## IrLaH<sub>6</sub> (space group R-3m)
r2SCAN results
cell volume (hexagonal axes): 225.1 Å³
number of formula units Z: 3
volume per atom: 9.380 Å³

## Cd2SeTe (space group P4/nmm)
PBEsol results
cell volume (8 atoms): 196.6 Å³
volume per atom: 24.58 Å³

## CrO<sub>2</sub> (space group C2/m)
r2SCAN+U results
cell volume: 180.2 Å³
number of formula units Z: 6

## Zn2SSe (space group R-3m)
PBEsol results
cell volume (hexagonal axes): 204.8 Å³
number of formula units Z: 3
volume per atom: 17.06 Å³

## Mo<sub>3</sub>Mg<sub>2</sub>BaO<sub>12</sub> (space group P2<sub>1</sub>3)
r2SCAN+U results
cell volume: 1214 Å³
number of atoms in the cell: 72

## Co<sub>2</sub>Sr<sub>3</sub>O<sub>5</sub>Br<sub>2</sub> (space group Imm2)
r2SCAN+U+rVV10 results
cell volume (24 atoms): 391.2 Å³
volume per atom: 16.30 Å³

## ScNiGa2 (space group Cmcm)
PBE results
cell volume: 251.7 Å³
number of atoms in the cell: 16

## Sn<sub>5</sub>S<sub>4</sub>Se (space group Immm)
MACE-MPA-0 (machine-learned potential) results
cell volume: 513.7 Å³
number of formula units Z: 2

## cubic TaNaO<sub>3</sub> (space group Pm-3m)
LDA results
cell volume (5 atoms): 60.46 Å³

## CuAu-I ordered GaInAs<sub>2</sub>
r2SCAN+rVV10 results
cell volume: 100.9 Å³
number of formula units Z: 1
volume per atom: 25.22 Å³

## Cr<sub>2</sub>ZnO<sub>4</sub> (space group I4<sub>1</sub>/amd)
PBE results
cell volume: 294.7 Å³
number of atoms in the cell: 28

## InRbTe<sub>2</sub> (space group I4/mcm)
PBE results
cell volume (Z = 4): 614.5 Å³

## Al<sub>2</sub>CuZr (space group R-3m)
r2SCAN results
cell volume (hexagonal axes): 576.4 Å³
number of atoms in the cell: 36

## Sr<sub>3</sub>PBr<sub>3</sub> (space group Pm-3m)
SCAN+rVV10 results
cell volume: 234.6 Å³
number of atoms in the cell: 7
volume per atom: 33.51 Å³

## GaInCu<sub>2</sub>Te<sub>4</sub> (space group I-42m)
SCAN results
cell volume: 451.0 Å³
number of atoms in the cell: 16

## Pb<sub>3</sub>Sr<sub>2</sub>BaSeS<sub>5</sub> (space group Cm)
PBEsol results
cell volume: 663.4 Å³
number of atoms in the cell: 24

## SiC (space group P3m1)
PBE results
cell volume (Z = 3): 65.46 Å³

## SrTa2O6 (space group Pnma)
r2SCAN results
cell volume (36 atoms): 474.5 Å³

## TaZn (space group Pnma)
r2SCAN results
cell volume: 879.2 Å³
number of atoms in the cell: 56

## Zn<sub>3</sub>Cd<sub>2</sub>S<sub>5</sub> (space group Cm)
r2SCAN results
cell volume: 436.1 Å³
number of atoms in the cell: 20

## delafossite CuLaO<sub>2</sub>
SevenNet-l3i5 (machine-learned potential) results
cell volume (hexagonal axes, Z = 3): 220.0 Å³
volume per atom: 18.33 Å³

## Ta<sub>2</sub>Mg<sub>2</sub>IBr<sub>7</sub> (space group Cm)
r2SCAN+D3(BJ) results
cell volume: 634.0 Å³
number of atoms in the cell: 24

## Al<sub>2</sub>Ga<sub>2</sub>In<sub>2</sub>AsN<sub>5</sub> (space group C2)
PET-MAD-S 1.6 (machine-learned potential) results
cell volume: 666.4 Å³
number of atoms in the cell: 48
volume per atom: 13.88 Å³

## Sc<sub>2</sub>N (space group R-3m)
r2SCAN results
cell volume (hexagonal axes): 143.6 Å³
number of atoms in the cell: 9
volume per atom: 15.96 Å³